Calculated properties

Compound  Symmetry  Case  Functional  Remark  Result
monoclinic V2Sc2AsP3O16  Cm, no. 8  in the ferromagnetic phase  r2SCAN0  -  calculated VBM–CBM gap 4.71 eV
Sr2AgAl3  Cm  -  r²SCAN  -  phonon-limited resistivity at 300 K along the most conductive direction (r2SCAN) 33.71 uOhm cm
orthorhombic AlYC  Cmcm, no. 63  -  HSE  -  electronic DOS in a window of about ±0.4 eV centered on the Fermi energy 0.099 states/eV per atom
tetragonal NbCrBa2S5O  I4mm, no. 107  -  r²SCAN  not the ground state  electronic DOS in a window of about ±0.4 eV centered on the Fermi energy 0.161 states/eV per atom; spin polarization around the Fermi energy 3.67 %; highest Γ-point phonon frequency of the simulation cell 642.2 cm-1; maximum spin magnetic moment on a single atom 2.708 μ_B
rhombohedral Al4C3  R-3m  +1% uniaxial strain along [11-20]  GGA-PBEsol  -  strain energy 0.937 meV/atom; axial stress under uniaxial loading (tensile positive) 2.736 GPa
rhombohedral HfZnF6  R-3, no. 148  -  r²SCAN  -  hole effective mass in the ab plane 2.5 m_0; hole eff. mass (c direction) 2.4 m_0
hexagonal PtCo3  P-6m2, no. 187  -  GGA-PBEsol  -  mass density 13.02 g cm⁻³; mean nearest-neighbour distance 2.462 Å; cell parameter a 2.594 Å; lattice constant c 8.140 Å; mean distance d_avg of the 12 nearest atoms from the Pt site 2.616 Å
orthorhombic Ga2Sr3P4  Pnnm, no. 58  n-type carriers  r2SCAN + spin-orbit coupling  The undoped crystal's own electrons and holes change the coefficient by 10 μV/K or more up to 10¹⁸ per cm³ at 900 K, and the second set's often at heavier doping and lower temperature too. Those values hang on the gap, and on giving electrons and holes the same relaxation time. r2SCAN usually makes a gap too narrow. HSE06 gives these bands a gap of 1.20 eV  thermoelectric power (TEP) at 600 K with doping of 1e+18 per cubic centimetre -570 μV/K; thermoelectric power (TEP) at 600 K with doping of 1e+19 per cubic centimetre -374 μV/K; thermoelectric power (TEP) at 600 K with doping of 1e+20 per cubic centimetre -182 μV/K; thermoelectric power (TEP) at 600 K with doping of 1e+21 per cubic centimetre -30 μV/K
(B2O3)0.342(SiO2)0.658 glass  -  -  r2SCAN+rVV10  a learned potential made the glass  ρ 2.064 g cm⁻³; E 38.600 GPa; mean cation coordination number 3.481; average nearest-neighbor bond length 1.509 Å; formation energy per atom -2.747 eV/atom
monoclinic MoAs2O7  P2_1/c, no. 14  -  r2SCAN+U+rVV10  -  C11 43.5 GPa; C12 8.0 GPa; C13 26.3 GPa; C22 91.6 GPa; C23 12.8 GPa; C33 56.3 GPa
monoclinic ordered Sn0.5Ge0.5Te  Pm, no. 6  -  r2SCAN+rVV10  -  modulus of elasticity in shear 23.0 GPa; E 56.7 GPa; Poisson's ratio 0.23; mass density 6.15 g cm⁻³; bulk modulus 33.8 GPa; elastic anisotropy index Aᵁ 2.9
orthorhombic CrHf2N  Immm, no. 71  fixed Hf2TiN cell  HSE  without LO-TO splitting  maximum zone-center phonon frequency (no LO-TO splitting) 644 cm-1